Computed values

YAgSe2 (P-3m1), (11-20) surface, 4.0 Å film | HSE06+BSE | lowest direct exciton binding energy 1.131 eV | optical gap (lowest bright exciton) 2.048 eV
ZrO2 (110) [Fm-3m] covered by K3OI (100) [Pm-3m] | r2SCAN+rVV10 with HSE06 band edges | valence band discontinuity ΔE_v (positive if higher in K3OI) 0.42 eV | conduction band discontinuity ΔE_c (positive if higher in K3OI) -2.22 eV
Sr2Co(SeO3)3 (P-1) | Boltzmann equation in r2SCAN+U | relative contribution of phonon coherences to the lattice thermal conductivity at 300 K (BTE, r2SCAN+U) 27.65 % | mean relative phonon linewidth at 300 K (r2SCAN+U) 4.0 %
Co2NbGa (Fm-3m) | r2SCAN | reflectivity at 450 nm 61 % | reflectivity at 550 nm 59 % | reflectivity at 633 nm 53 % | reflectivity at 650 nm 52 %
Ag3(AsF6)Cl2 (C2/m) | r2SCAN | b-axis hole effective mass 1.2 mₑ | effective mass of holes at 24° to the ab-plane normal 1.4 mₑ | m*_h (5° off [10−1]) 3.1 mₑ
MgZnSe2 (P3m1), Li_Mg center, in the growth limit that most favours this defect | r2SCAN+rVV10 with HSE06 band edges (remark: further charges may be stable) | energy of defect formation with the Fermi level at the gap centre 0.18 eV
GeSc2STe3 (R3m), -0.5% biaxial strain in the (0001) plane | HSE06 | density of states within about 0.2 eV of the Fermi energy 0.204 states/eV per atom
BaAg (Cmcm) | r2SCAN | interband ε_2 at 3 eV 5.2 | interband ε_2 at 5 eV 2.9
NaLi3GeO4 (I41/a) | r2SCAN | 1D u_rms(Na) at 0 K 0.073 Å | 1D u_rms(Li) at 0 K 0.081 Å | 1D u_rms(Ge) at 0 K 0.037 Å | 1D u_rms(O) at 0 K 0.060 Å
Fm-3m Au(111) on Cmcm ScGe2(021) | r2SCAN+rVV10 | work of separation 2.08 J m-2 | minimum atom–atom distance between film and substrate 2.47 Å | contact potential difference Φ(Au) − Φ(ScGe2) 0.656 eV
Be2Si2P3Bi (C2) | PET-OMat-S (machine-learned potential) | formation energy from the elements -0.1 eV per atom
CsTlCdBr4 (P21/m) | r2SCAN+rVV10 | 5p orbital population per Cs atom (occupied states) 6.0 | cesium 5p band centre (filled states only, valence band top at zero) -6.91 eV | 6s orbital population per Tl atom (occupied states) 2.0 | thallium 6s band centre (filled states only, valence band top at zero) -3.41 eV | 6p orbital population per Tl atom (occupied states) 0.8 | 4d orbital population per Cd atom (occupied states) 10